Q: What does r2SCAN meta-GGA give for the (112) surface of ZrZn2Ga (P4/mmm)?
A: The γ$_{surf}$ is 1.73 J m-2.

Task: estimate the HSE06 hybrid DFT result for Ba$_2$Cu(PO$_4$)$_2$ (C2/m).
Answer: calculated bandgap energy 4.16 eV